First-principles data

NiCuAl2 intermetallic [#160]
functional: OFR2
remark: doubtful
mean Fermi velocity: 5.891 10⁵ m/s